DFT results

| compound | space group | case | method | calculated band gap Eg [eV] |
|---|---|---|---|---|
| CuZn2P2O8 | No. 2 | -1.2% biaxial strain in the (100) plane | PBEsol | 0.71 |
| ZrMo3O8 | No. 164 | - | HSE06 | 1.64 |